Formula & Space group & Theory & Cv(50 K) [J/(mol K)] & Cv(100 K) [J/(mol K)] & Cv(200 K) [J/(mol K)] & Cv(298 K) [J/(mol K)] & Cv(600 K) [J/(mol K)] & Cv(1000 K) [J/(mol K)] \\
\hline
Y2SnTe4 & No. 12 & r2SCAN+rVV10 & 95.2 & 144.9 & 165.9 & 170.8 & 173.6 & 174.3 \\